Formula & Space group & Case & Functional & Calculated direct band gap [eV] & expt. \\
\hline
α-quartz GeO2 & P3221 & (0001) surface, 7.6 Å film & WC & 2.915 & bulk GeO2 (hexagonal, quartz type, P3121): band gap = 6.6 eV \\
SrS & Fm-3m & on the lattice of CaS & GW (G₀W₀@PBEsol) & 3.689 & unstrained SrS (NaCl structure, Fm-3m): smallest direct gap = 4.83 eV (2 K, at X) \\